DFT results

Formula & Space group & Theory & Unit-cell volume [Å³] & Number of atoms in the cell & Volume per atom [Å³] \\
\hline
monoclinic GaAlAsSb & Cm & DFT (PBEsol) & 163.5 & 8 & 20.44 \\